[HSE] CrMoO4F in P4/nmm, (100) surface, ending in O over CrMoO2F, from the bulk band edges: CBM depth below vacuum = 4.64 eV
[HSE06 with spin–orbit coupling] NbP2 in C2/m: thermoelectric power of the undoped crystal at 300 K with density-of-states scattering = -32 μV/K, thermoelectric power of the undoped crystal at 600 K with density-of-states scattering = -40 μV/K, thermoelectric power of the undoped crystal at 900 K with density-of-states scattering = -36 μV/K